First-principles data

Task: estimate the r2SCAN with spin–orbit coupling result for electrons in ZrCl (zirconium chloride) (R-3m, no. 166) (remark: The undoped crystal's own electrons and holes change the coefficient by 10 μV/K or more up to 10²¹ per cm³ at 300 K, up to 10²¹ at 600 K and up to 10²¹ at 900 K, and the second set's often at heavier doping and lower temperature too. Those values hang on the overlap, and on giving electrons and holes the same relaxation time. r2SCAN can close a real gap. HSE06 gives these bands no gap).
Answer: Seebeck coefficient at 600 K and a carrier concentration of 1e+18 cm⁻³ -44 μV/K, Seebeck coefficient at 600 K and a carrier concentration of 1e+19 cm⁻³ -44 μV/K, Seebeck coefficient at 600 K and a carrier concentration of 1e+20 cm⁻³ -49 μV/K and Seebeck coefficient at 600 K and a carrier concentration of 1e+21 cm⁻³ -70 μV/K

Task: estimate the HSE06 with spin–orbit coupling result for electrons in Sb4SiTe7 (P-3m1, no. 164).
Answer: Seebeck coefficient at 600 K and a carrier concentration of 1e+19 cm⁻³ -163 μV/K and Seebeck coefficient at 600 K and a carrier concentration of 1e+21 cm⁻³ -77 μV/K

Task: estimate the HSE06 with spin–orbit coupling result for electrons in Ca2ZnBi2 intermetallic (Cmc2_1, no. 36).
Answer: Seebeck coefficient at 600 K and a carrier concentration of 1e+18 cm⁻³ -23 μV/K, Seebeck coefficient at 600 K and a carrier concentration of 1e+19 cm⁻³ -34 μV/K, Seebeck coefficient at 600 K and a carrier concentration of 1e+20 cm⁻³ -82 μV/K and Seebeck coefficient at 600 K and a carrier concentration of 1e+21 cm⁻³ -41 μV/K

Task: estimate the r2SCAN with spin–orbit coupling result for holes in MgGa2Se4 (magnesium gallium selenide) (I-4, no. 82).
Answer: Seebeck coefficient at 600 K and a carrier concentration of 1e+18 cm⁻³ 682 μV/K, Seebeck coefficient at 600 K and a carrier concentration of 1e+19 cm⁻³ 484 μV/K, Seebeck coefficient at 600 K and a carrier concentration of 1e+20 cm⁻³ 290 μV/K and Seebeck coefficient at 600 K and a carrier concentration of 1e+21 cm⁻³ 125 μV/K